Simulation summary

ScAlN2 in P-3m1 was studied in PBEsol, where its unit-cell volume equals 116.7 Å³, its number of formula units Z equals 3 and its volume per atom equals 9.725 Å³.

Within PET-OMat-S (machine-learned potential), NiPt2Si3Zr3 in #156 is found to have a unit-cell volume of 164.1 Å³, a number of atoms in the cell of 9 and a volume per atom of 18.24 Å³.

In5NaSe8 in #216 was studied in r²SCAN+rVV10, where its unit-cell volume equals 1497 Å³ and its number of formula units Z equals 4.

Sc8TeSe7 in C2/m was studied in PBEsol, where its unit-cell volume equals 651.7 Å³ and its number of formula units Z equals 2.